Cs1 Gd1 S2 (space group R-3m, rhombohedral) by r2SCAN+rVV10 shifted to the HSE06 gap → refractive index at 589 nm (E ⊥ c) 2.33, refractive index at 589 nm for light polarized along c 2.24